Simulation summary

Formula	Symmetry	Functional	Result
Y3Ag2In4	#12	r2SCAN meta-GGA	mean Bader effective charge QB of Y 1.57 e; mean Bader effective charge QB of Ag -0.93 e; mean Bader effective charge QB of In -0.71 e
Mn2CrVTe6	#146	r²SCAN+rVV10	mean Bader effective charge QB of Mn 0.93 e; mean Bader effective charge QB of Cr 0.99 e; mean Bader effective charge QB of V 1.12 e; mean Bader effective charge QB of Te -0.66 e
Sr4InAl3	#25	r2SCAN meta-GGA	mean Bader effective charge QB of Sr 1.30 e; mean Bader effective charge QB of In -1.72 e; mean Bader effective charge QB of Al -1.16 e
Sr3GaTi2O9	#164	r2SCAN meta-GGA	mean Bader effective charge QB of Sr 1.63 e; mean Bader effective charge QB of Ga 2.03 e; mean Bader effective charge QB of Ti 2.33 e; mean Bader effective charge QB of O -1.29 e